Computed values

formula  symmetry  theory  vibrational Helmholtz energy A_vib at 50 K [meV atom⁻¹]  vibrational Helmholtz energy A_vib at 100 K [meV atom⁻¹]  vibrational Helmholtz energy A_vib at 200 K [meV atom⁻¹]  vibrational Helmholtz energy A_vib at 298 K [meV atom⁻¹]  vibrational Helmholtz energy A_vib at 600 K [meV atom⁻¹]  vibrational Helmholtz energy A_vib at 1000 K [meV atom⁻¹]
BaSiTeO6  P-31c  DFT-r2SCAN  79  77  69  54  -23  -180
orthorhombic ordered Mg0.5Zn0.5S  Pmn21, orthorhombic  DFT-r2SCAN  42  40  26  2  -112  -322
LaCoAl4  Pmma  DFT-r2SCAN  42  40  27  5  -106  -311
SnP2O6F2  P-3  r2SCAN+rVV10  93  91  83  69  -7  -158
CdZn2O3  Cc  DFT-r2SCAN  55  52  39  17  -86  -280
monoclinic BaN3Ni  C2/m, monoclinic  DFT-r2SCAN  72  68  53  30  -78  -274
monoclinic CrI3  -  r2SCAN+U+rVV10  20  13  -15  -56  -222  -503
orthorhombic CaIn2Pt  Cmcm, orthorhombic  DFT-r2SCAN  21  15  -11  -49  -208  -479
gamma-O2Se  Pmc21, orthorhombic  r2SCAN+rVV10  67  64  52  32  -64  -247
NaCN2H  Pbcm  DFT-r2SCAN  137  135  125  109  30  -122
Na2Cu2TeO6  C2/m  DFT-r2SCAN  63  61  52  35  -54  -227
double perovskite O6ScSr2Ta  P21/c, monoclinic  DFT-r2SCAN  58  56  45  26  -71  -255
γ-orthorhombic B  -  DFT-r2SCAN  129  129  128  124  88  -5
orthorhombic CaO2Zn  Pna21, orthorhombic  DFT-r2SCAN  56  54  43  23  -74  -260
triclinic F12Ta2V  P-1, triclinic  r2SCAN+U+rVV10  56  53  39  17  -90  -287
orthorhombic MgS3Zn2  Cmc21, orthorhombic  DFT-r2SCAN  41  38  24  -1  -117  -329
zinc-blende MgSe  F-43m, cubic  r2SCAN+rVV10  35  31  13  -15  -145  -375
Cu(IO3)2  P21  DFT-r2SCAN  62  59  47  26  -74  -262
monoclinic Ag2CdGeSe3Te  Cm, monoclinic  r2SCAN+rVV10  20  12  -18  -59  -229  -515
cubic MgOSc3  Pm-3m, cubic  DFT-r2SCAN  45  43  32  11  -94  -291
BaCu(CO3)F2  Pbcm  DFT-r2SCAN  78  76  64  44  -51  -230
Sr2Bi2O2S3  C2/m  DFT-r2SCAN  35  30  10  -20  -155  -393
LN-type O3SnZn  -  DFT-r2SCAN  64  63  53  37  -51  -224
trigonal BaS3Sr2  P-3m1, trigonal  r2SCAN+rVV10  28  24  3  -28  -169  -414